DFT results

compound & symmetry & method & result \\
\hline
NaAu₂Bi & #191 & r2SCAN+rVV10 & cell volume (Z = 1) 132.2 Å³ \\
NaAg₂SnF₈ & #10 & r2SCAN+rVV10 & cell volume 175.4 Å³; number of atoms in the cell 12; volume per atom 14.62 Å³ \\
LuWN3 & R3c & GGA-PBEsol & cell volume (hexagonal axes) 356.1 Å³; number of atoms in the cell 30; volume per atom 11.87 Å³ \\
Zn6SeS2Te3 & P31m & Stillinger-Weber (force field) & cell volume 296.6 Å³; number of atoms in the cell 12 \\
Al7BN8 & Cm & r²SCAN & cell volume (Z = 2) 313.9 Å³ \\
Fe₄Co₃Pd & #229 & PET-OMat-S (machine-learned potential) & cell volume 195.8 Å³; number of atoms in the cell 16 \\
IrRu2 & I4/mmm & r²SCAN & cell volume (Z = 2) 82.52 Å³ \\
AlRh₂Ni & #123 & GGA-PBEsol & cell volume (4 atoms) 50.25 Å³ \\